Computed values

Compound, Space group, experiment, Method, Remark, Formation enthalpy [eV atom⁻¹]
strontium copper fluoride SrCu6F8, "R-3, no. 148", -, PET-MAD-S 1.6 (machine-learned potential), -, -1.74
Mo5Pt3 intermetallic, "Cmmm, no. 65", -, r2SCAN, -, -0.20
copper tantalum fluoride Cu2TaF8, "P-3m1, no. 164", -, r²SCAN+U, -, -2.54
scandium platinum silicide Sc2Pt2Si, "C2/c, no. 15", -, r2SCAN, -, -1.20
Sn2SiGeO8, "I-4m2, no. 119", -, HSE06, -, -1.88
yttrium iridium telluride Y7Ir2Te2, "Imm2, no. 44", -, r2SCAN, -, -1.02
Ta2V3Fe, R-3m, -, MS-PBEl, -, -0.18
HRhS2, Pmn21, -, rev-vdW-DF2, -, -0.42
Li3Lu2ScTe6, P-31m, -, LDA, -, -1.25
BaCrO4, P21/c, BaCrO4 (Pnma): formation enthalpy -1428 kJ/mol (298 K), r2SCAN, -, -2.58
VCo3Al2 intermetallic, "P4/mmm, no. 123", -, rVV10, doubtful: it includes the strain energy of another functional's geometry, -0.45
CaGa2Sb2O7, R32, -, r²SCAN+rVV10, -, -2.03